Q: What does r2SCAN give for tetragonal La-Mg-In compound La2MgIn9 [P4/mmm]?
A: The La 5d partial density of states at the Fermi level per eV per La atom is 0.57, the La 4f partial density of states at the Fermi level per eV per La atom is 0.15, the In 5s partial density of states at the Fermi level per eV per In atom is 0.11 and the In 5p partial density of states at the Fermi level per eV per In atom is 0.34.

Q: What does r2SCAN give for orthorhombic La-Cu-Ga compound La2Cu2Ga [Immm]?
A: The La 5d partial density of states at the Fermi level per eV per La atom is 1.48, the La 4f partial density of states at the Fermi level per eV per La atom is 0.15, the Cu 3d partial density of states at the Fermi level per eV per Cu atom is 0.12, the Ga 4s partial density of states at the Fermi level per eV per Ga atom is 0.063 and the Ga 4p partial density of states at the Fermi level per eV per Ga atom is 0.58.

Task: estimate the r2SCAN result for PtCu4Au3 [I4/mmm].
Answer: Pt 5d partial density of states at the Fermi level per eV per Pt atom 0.25, Cu 3d partial density of states at the Fermi level per eV per Cu atom 0.11 and Au 5d partial density of states at the Fermi level per eV per Au atom 0.065

Q: What does r2SCAN give for hexagonal ScIrAs (scandium iridium arsenide) [P-62m]?
A: The Sc 3d partial density of states at the Fermi level per eV per Sc atom is 0.67, the Ir 5d partial density of states at the Fermi level per eV per Ir atom is 0.55, the As 4s partial density of states at the Fermi level per eV per As atom is 0.057 and the As 4p partial density of states at the Fermi level per eV per As atom is 0.18.

Task: estimate the r2SCAN result for tetragonal Rh-Zr-Al compound Rh2ZrAl [I4/mmm].
Answer: Rh 4d partial density of states at the Fermi level per eV per Rh atom 0.27, Zr 4d partial density of states at the Fermi level per eV per Zr atom 0.30 and Al 3p partial density of states at the Fermi level per eV per Al atom 0.22

Q: What does r2SCAN+rVV10 give for monoclinic Tl3Sc2InTe6 (thallium scandium indium telluride) [C2/m]?
A: The Te 5p partial density of states at the Fermi level per eV per Te atom is 0.092.

Task: estimate the r2SCAN result for monoclinic Tc-Al compound TcAl4 [Cm].
Answer: Tc 4d partial density of states at the Fermi level per eV per Tc atom 0.81 and Al 3p partial density of states at the Fermi level per eV per Al atom 0.19

Task: estimate the r2SCAN result for orthorhombic La-Rh-Cu compound La2RhCu3 [Pmm2].
Answer: La 5d partial density of states at the Fermi level per eV per La atom 0.96, La 4f partial density of states at the Fermi level per eV per La atom 0.083, Rh 4d partial density of states at the Fermi level per eV per Rh atom 0.40 and Cu 3d partial density of states at the Fermi level per eV per Cu atom 0.096

Task: estimate the r2SCAN result for tetragonal Sr-La compound Sr8La [I4/mmm].
Answer: Sr 4d partial density of states at the Fermi level per eV per Sr atom 0.64, La 5d partial density of states at the Fermi level per eV per La atom 1.22 and La 4f partial density of states at the Fermi level per eV per La atom 0.044

Task: estimate the r2SCAN result for orthorhombic Ca2Ni2RhGe2 (calcium nickel rhodium germanide) [Pmma].
Answer: Ca 3d partial density of states at the Fermi level per eV per Ca atom 0.27, Ni 3d partial density of states at the Fermi level per eV per Ni atom 0.46, Rh 4d partial density of states at the Fermi level per eV per Rh atom 0.75, Ge 4s partial density of states at the Fermi level per eV per Ge atom 0.016 and Ge 4p partial density of states at the Fermi level per eV per Ge atom 0.39

Task: estimate the r2SCAN result for tetragonal Nb-Ru-Pt-Zn compound NbRuPtZn [I-4m2].
Answer: Nb 4d partial density of states at the Fermi level per eV per Nb atom 0.50, Ru 4d partial density of states at the Fermi level per eV per Ru atom 0.42, Pt 5d partial density of states at the Fermi level per eV per Pt atom 0.17 and Zn 3d partial density of states at the Fermi level per eV per Zn atom 0.012

Task: estimate the r2SCAN result for orthorhombic Mg-Pd-Al compound MgPd2Al5 [Immm].
Answer: Pd 4d partial density of states at the Fermi level per eV per Pd atom 0.17 and Al 3p partial density of states at the Fermi level per eV per Al atom 0.32

Task: estimate the r2SCAN result for Hf2Cu2Al3 [Cmcm].
Answer: Hf 5d partial density of states at the Fermi level per eV per Hf atom 0.80, Cu 3d partial density of states at the Fermi level per eV per Cu atom 0.092 and Al 3p partial density of states at the Fermi level per eV per Al atom 0.26

Q: What does r2SCAN give for tetragonal YbRu4B4 (ytterbium ruthenium boride) [I4_1/acd]?
A: The Yb 5d partial density of states at the Fermi level per eV per Yb atom is 0.44, the Yb 4f partial density of states at the Fermi level per eV per Yb atom is 1.69, the Ru 4d partial density of states at the Fermi level per eV per Ru atom is 1.14 and the B 2p partial density of states at the Fermi level per eV per B atom is 0.18.

Task: estimate the r2SCAN result for Mg4VRh5 [P4/mmm].
Answer: V 3d partial density of states at the Fermi level per eV per V atom 1.47 and Rh 4d partial density of states at the Fermi level per eV per Rh atom 0.50

Q: What does r2SCAN give for hexagonal Mn-Al compound MnAl5 [P6_322]?
A: The Mn 3d partial density of states at the Fermi level per eV per Mn atom is 0.85 and the Al 3p partial density of states at the Fermi level per eV per Al atom is 0.19.

Task: estimate the r2SCAN result for orthorhombic Sc-Zr-Al compound ScZr5Al2 [Pbam].
Answer: Sc 3d partial density of states at the Fermi level per eV per Sc atom 0.86, Zr 4d partial density of states at the Fermi level per eV per Zr atom 1.01 and Al 3p partial density of states at the Fermi level per eV per Al atom 0.19

Q: What does r2SCAN give for orthorhombic BaInGe2 (barium indium germanide) [Pnma]?
A: The Ba 5d partial density of states at the Fermi level per eV per Ba atom is 0.45, the In 5s partial density of states at the Fermi level per eV per In atom is 0.082, the In 5p partial density of states at the Fermi level per eV per In atom is 0.25, the Ge 4s partial density of states at the Fermi level per eV per Ge atom is 0.023 and the Ge 4p partial density of states at the Fermi level per eV per Ge atom is 0.39.

Task: estimate the r2SCAN result for hexagonal La-Pd-Ga compound LaPd4Ga6 [P-6m2].
Answer: La 5d partial density of states at the Fermi level per eV per La atom 0.57, La 4f partial density of states at the Fermi level per eV per La atom 0.087, Pd 4d partial density of states at the Fermi level per eV per Pd atom 0.21, Ga 4s partial density of states at the Fermi level per eV per Ga atom 0.067 and Ga 4p partial density of states at the Fermi level per eV per Ga atom 0.28

Q: What does r2SCAN give for tetragonal LaScGe (lanthanum scandium germanide) [I4/mmm]?
A: The La 5d partial density of states at the Fermi level per eV per La atom is 0.47, the La 4f partial density of states at the Fermi level per eV per La atom is 0.042, the Sc 3d partial density of states at the Fermi level per eV per Sc atom is 0.79, the Ge 4s partial density of states at the Fermi level per eV per Ge atom is 0.005 and the Ge 4p partial density of states at the Fermi level per eV per Ge atom is 0.082.

Task: estimate the r2SCAN result for orthorhombic La-Sc-Zr-Pt compound La2ScZrPt2 [Ibam].
Answer: La 5d partial density of states at the Fermi level per eV per La atom 1.06, La 4f partial density of states at the Fermi level per eV per La atom 0.095, Sc 3d partial density of states at the Fermi level per eV per Sc atom 0.77, Zr 4d partial density of states at the Fermi level per eV per Zr atom 0.82 and Pt 5d partial density of states at the Fermi level per eV per Pt atom 0.13

Task: estimate the r2SCAN+rVV10 result for Hg2Ga2I7 [P1].
Answer: Hg 5d partial density of states at the Fermi level per eV per Hg atom 0.009, Ga 4s partial density of states at the Fermi level per eV per Ga atom 0.030, Ga 4p partial density of states at the Fermi level per eV per Ga atom 0.027 and I 5p partial density of states at the Fermi level per eV per I atom 0.10

Task: estimate the r2SCAN+rVV10 result for monoclinic AsP [P2/m].
Answer: As 4s partial density of states at the Fermi level per eV per As atom 0.003, As 4p partial density of states at the Fermi level per eV per As atom 0.032 and P 3p partial density of states at the Fermi level per eV per P atom 0.025

Q: What does r2SCAN give for Mg2HfRh3 [P-3m1]?
A: The Hf 5d partial density of states at the Fermi level per eV per Hf atom is 0.30 and the Rh 4d partial density of states at the Fermi level per eV per Rh atom is 0.28.

Q: What does r2SCAN give for hexagonal Ba-Ga-Sn compound BaGa2Sn3 [P6/mmm]?
A: The Ba 5d partial density of states at the Fermi level per eV per Ba atom is 0.37, the Ga 4s partial density of states at the Fermi level per eV per Ga atom is 0.13, the Ga 4p partial density of states at the Fermi level per eV per Ga atom is 0.29, the Sn 5s partial density of states at the Fermi level per eV per Sn atom is 0.076 and the Sn 5p partial density of states at the Fermi level per eV per Sn atom is 0.34.

Task: estimate the r2SCAN result for monoclinic Ca2GaSnN (calcium gallium tin nitride) [P2_1/m].
Answer: Ca 3d partial density of states at the Fermi level per eV per Ca atom 0.081, Ga 4s partial density of states at the Fermi level per eV per Ga atom 0.010, Ga 4p partial density of states at the Fermi level per eV per Ga atom 0.15, Sn 5s partial density of states at the Fermi level per eV per Sn atom 0.001, Sn 5p partial density of states at the Fermi level per eV per Sn atom 0.069 and N 2p partial density of states at the Fermi level per eV per N atom 0.034

Q: What does r2SCAN give for monoclinic La2AlGe6 (lanthanum aluminum germanide) [C2/m]?
A: The La 5d partial density of states at the Fermi level per eV per La atom is 0.39, the La 4f partial density of states at the Fermi level per eV per La atom is 0.082, the Al 3p partial density of states at the Fermi level per eV per Al atom is 0.077, the Ge 4s partial density of states at the Fermi level per eV per Ge atom is 0.045 and the Ge 4p partial density of states at the Fermi level per eV per Ge atom is 0.15.

Task: estimate the r2SCAN result for orthorhombic La-Ag-Zn compound La3Ag3Zn8 [Immm].
Answer: La 5d partial density of states at the Fermi level per eV per La atom 1.34, La 4f partial density of states at the Fermi level per eV per La atom 0.11, Ag 4d partial density of states at the Fermi level per eV per Ag atom 0.046 and Zn 3d partial density of states at the Fermi level per eV per Zn atom 0.010

Task: estimate the r2SCAN+rVV10 result for triclinic Mg-Sn-Bi compound Mg2SnBi [P1].
Answer: Sn 5s partial density of states at the Fermi level per eV per Sn atom 0.013, Sn 5p partial density of states at the Fermi level per eV per Sn atom 0.064, Bi 6s partial density of states at the Fermi level per eV per Bi atom 0.005 and Bi 6p partial density of states at the Fermi level per eV per Bi atom 0.077

Q: What does r2SCAN give for tetragonal Y4AsS3 [I4/mmm]?
A: The Y 4d partial density of states at the Fermi level per eV per Y atom is 0.68, the As 4s partial density of states at the Fermi level per eV per As atom is 0.006, the As 4p partial density of states at the Fermi level per eV per As atom is 0.10 and the S 3p partial density of states at the Fermi level per eV per S atom is 0.069.

Task: estimate the r2SCAN result for AuNbS2 [P63/mmc].
Answer: Au 5d partial density of states at the Fermi level per eV per Au atom 0.005, Nb 4d partial density of states at the Fermi level per eV per Nb atom 0.12 and S 3p partial density of states at the Fermi level per eV per S atom 0.012

Q: What does r2SCAN give for Y2Pt3 [C2/m]?
A: The Y 4d partial density of states at the Fermi level per eV per Y atom is 0.55 and the Pt 5d partial density of states at the Fermi level per eV per Pt atom is 0.22.